First-principles data

We ran r²SCAN on intermetallic Pd9AuGa2 in P4/mmm and found that its elastic stiffness constant C11 is 203 GPa, its elastic stiffness constant C12 is 157 GPa, its elastic stiffness constant C13 is 168 GPa, its elastic stiffness constant C33 is 202 GPa, its elastic stiffness constant C44 is 68.9 GPa and its elastic stiffness constant C66 is 58.5 GPa.

When a neutral Mn vacancy in Mn11Ge8 (manganese germanide) in Pnma (4c site (0.37, 0.25, 0.49), under Mn-rich conditions) is calculated with r²SCAN, the formation energy without structural relaxation is 1.12 eV and the change in total magnetization is -2.8 μ_B.

When TlCu7O4 (thallium copper oxide) in C2/m is calculated with GGA-PBEsol, the ΔH_f is -0.40 eV atom⁻¹.

When a Te vacancy in ZnAlSbTe in R3m (under the most favorable growth conditions for the defect) is calculated with r²SCAN+rVV10 with HSE06 band edges (remark: further charges may be stable), the E_form (E_F at midgap) is 2.42 eV.

When pyrochlore Bi2Ir2O7 (-1.5% (111) biaxial strain) is calculated with r²SCAN-L, the density of states within about 0.4 eV of the Fermi energy is 0.349 states/eV per atom, the strain energy per atom is 6.362 meV/atom and the mean biaxial stress (tension positive) is -5.041 GPa.

When Ni14CuSi in Amm2 is calculated with r²SCAN, the magnetic moment per atom is 0.53 Bohr magnetons per atom.

When MnInO(AsO4) in Cc is calculated with r²SCAN+U+rVV10, the volume per atom is 13.0 Å³ per atom.

We ran r²SCAN on Sr3Ga3Ge2NbO14 in P321 (600 K) and found that its intragrain lattice thermal conductivity along a for a grain size of 100 nm is 1.1 W/m-K, its grain-interior phonon thermal conductivity parallel to b at 100 nm grain size is 1.1 W/m-K and its phonon thermal conductivity in the c direction inside one 100 nm grain is 1.4 W/m-K.

When Mn3Ti3Sb2O16 in P1 is calculated with r²SCAN+U, the effective mass m_n* for electrons 10° away from [1−10] is 1.2 m0, the effective mass m_n* for electrons 11° away from [110] is 2.4 m0 and the c-axis electron effective mass is 47 m0.

When scheelite-type BiAsO4 (300 K) is calculated with r²SCAN, the frequency at which the normalised accumulated lattice thermal conductivity reaches 50% is 59 cm-1 and the frequency at which the normalised accumulated lattice thermal conductivity reaches 90% is 354 cm-1.

When RbIr(PO4)2 in R-3 is calculated with r²SCAN, the magnetic moment per atom is 0.17 Bohr magnetons per atom.

When PdGeSeS2 in C2/m (at 300 K) is calculated with r²SCAN+rVV10, the intragrain lattice thermal conductivity along a for a grain size of 100 nm is 1.1 W/m-K, the grain-interior phonon thermal conductivity parallel to b at 100 nm grain size is 21 W/m-K and the phonon thermal conductivity in the c direction inside one 100 nm grain is 0.93 W/m-K.

We ran r²SCAN on LiSmGe (lithium samarium germanide) in P-62m and found that its nearest-neighbour bond length d(Li–Ge) is 2.73 Å and its nearest-neighbour bond length d(Sm–Ge) is 3.03 Å.

We ran OFR2 on HfTi2N in Cmc21 and found that its density of states within about 0.2 eV of the Fermi energy is 0.651 states/eV per atom.

We ran HSE on CsRbLa2O4 in P-6m2 (-2% uniaxial strain along [1-100]) and found that its absorption edge at α = 10 μm⁻¹ is 5.578 eV, its R at 589 nm is 9.415 %, its RI at 589 nm is 1.885, its k (589 nm) is 0.000, its RI at 193 nm is 2.272 and its k (193 nm) is 0.334.

When Ga12PoS11 in P321 is calculated with HSE06+D3, the calculated VBM–CBM gap is 1.90 eV.

When AgGa3Al4 in Imm2 is calculated with r²SCAN, the unscreened plasma frequency is 8.11 eV, the root-mean-square Fermi velocity is 11.4 ×10⁵ m/s, the ρλ is 9.02 ×10⁻¹⁶ Ω m², the lowest plasma frequency ω_p is 7.98 eV, the maximum Drude plasma frequency is 8.35 eV and the product of resistivity and electron mean free path along the most favourable axis is 8.73 ×10⁻¹⁶ Ω m².

We ran r²SCAN with HSE06 band edges on Nb on top of ZnO(000-1) (remark: this method failed its lab check) and found that its barrier height Φ_Bn is -0.24 eV and its barrier height Φ_Bp is 2.74 eV.

We ran AM05 on NaAgCdPbO4 in I-4 and found that its density of states within about 0.4 eV of the Fermi energy is 0.524 states/eV per atom.

We ran GGA-PBEsol on MnGaGe in P4/nmm (+2% biaxial strain in the (001) plane) and found that its cell length a is 3.970 Å, its c is 5.696 Å, its density ρ is 7.300 g/cm3, its mean distance to the closest neighbouring atom is 2.498 Å, its minimum first-shell distance around Mn is 2.518 Å and its distance from manganese to the furthest atom in its first coordination sphere is 2.807 Å. When unstrained MnGaGe (Cu2Sb type, P4/nmm) is measured, a = 3.963, c = 5.895 Å.

When intermetallic MnFe5 in Amm2 is calculated with r²SCAN, the μ_0M_s is 2.73 T and the spin polarization ratio at the Fermi level is -61 %.

We ran r²SCAN on Al3GaSe4TeS in Pm and found that its hole eff. mass (directional harmonic avg.) is 1.507 m0 and its mixing enthalpy with respect to Pmm2 Ga4Se4TeS and Pmm2 Al4Se4TeS is 1.373 meV/atom.

We ran r²SCAN on intermetallic Sr3Ag4Sn7 in C2/m and found that its calculated VBM–CBM gap is 0.00 eV.

We ran r²SCAN on intermetallic Ti5Ta2FeCo2 in P4/mbm and found that its average QTAIM charge of Ti is 1.14 e, its average QTAIM charge of Ta is -0.20 e, its average QTAIM charge of Fe is -1.70 e and its average QTAIM charge of Co is -1.81 e.